Calculated properties

hexagonal Ti4C2BiSb (space group P-6m2) by r2SCAN meta-GGA => plasma energy ħω_p 4.82 eV, root-mean-square Fermi velocity 4.58 ×10⁵ m/s, resistivity–mean free path product (ρλ) 10.4 ×10⁻¹⁶ Ω m², smallest principal plasma frequency 2.57 eV, maximum plasma frequency 5.61 eV, resistivity scaling figure of merit ρλ for the best axis 7.62 ×10⁻¹⁶ Ω m²
rhombohedral Ag6Ga (space group R-3) by r2SCAN meta-GGA => plasma energy ħω_p 7.32 eV, root-mean-square Fermi velocity 11.2 ×10⁵ m/s, resistivity–mean free path product (ρλ) 10.8 ×10⁻¹⁶ Ω m², smallest principal plasma frequency 7.21 eV, maximum plasma frequency 7.38 eV, resistivity scaling figure of merit ρλ for the best axis 10.4 ×10⁻¹⁶ Ω m²
tetragonal MgPt5Zn4 (space group P4/mmm) by r2SCAN meta-GGA => plasma energy ħω_p 6.81 eV, root-mean-square Fermi velocity 11.2 ×10⁵ m/s, resistivity–mean free path product (ρλ) 12.7 ×10⁻¹⁶ Ω m², smallest principal plasma frequency 6.67 eV, maximum plasma frequency 6.87 eV, resistivity scaling figure of merit ρλ for the best axis 12.3 ×10⁻¹⁶ Ω m²
tetragonal Y2NiAl8 (space group P4/mmm) by r2SCAN meta-GGA => plasma energy ħω_p 4.82 eV, root-mean-square Fermi velocity 7.65 ×10⁵ m/s, resistivity–mean free path product (ρλ) 17.1 ×10⁻¹⁶ Ω m², smallest principal plasma frequency 3.05 eV, maximum plasma frequency 5.50 eV, resistivity scaling figure of merit ρλ for the best axis 13.6 ×10⁻¹⁶ Ω m²